PBEsol+DMFT gives RuCo4Al4Si (Amm2) a largest lasting moment of a d shell in the paramagnet of 0.166 μB, a largest instantaneous moment of a d shell of 1.327 μB and a mass enhancement of the quasiparticles of 1.389.

PBEsol+DMFT predicts that Co3Pt4Cu5 (P3m1) (-1.5% uniaxial strain along [11-20]) has a largest lasting moment of a d shell in the paramagnet of 1.365 μB, a largest instantaneous moment of a d shell of 1.824 μB and a mass enhancement of the quasiparticles of 2.486.